formula, symmetry, system, observed, functional, bulk modulus [GPa]
CaS4Ta2, #58, -, -, DFT-r2SCAN, 91
AsIn4P2Sb, #160, -, -, r²SCAN+SOC, 57
WSiAs, P4/nmm, -, -, DFT-PBE, 169
NiRu3, #187, -, -, PET-OMAD-S (machine-learned potential), 290
cubic diamond (C), -, pressure: 6 GPa, "C (diamond, Fd-3m) at ambient pressure: bulk modulus 450 GPa", DFT-PBEsol, 472
Br4HgTl2, #55, -, -, r²SCAN+rVV10, 21
brucite H2MgO2, #164, under biaxial strain of +2% in the (0001) plane, "unstrained H2MgO2 (brucite, P-3m1): bulk modulus 39.6 GPa", PBE+D3(BJ), 50
ScAg2Ga, Fm-3m, -, -, PET-OMAD-S (machine-learned potential), 95
MoO9TeW, #10, -, -, PET-OMat-S (machine-learned potential), 152
hcp Li, -, -, Li (Im-3m): bulk modulus 11.5 GPa (compressibility), DFT-PBE, 14
B2 Mo0.5W0.5, #221, -, -, DFT-PBEsol, 305
TaCoGa8, Pm-3m, -, -, DFT-r2SCAN, 97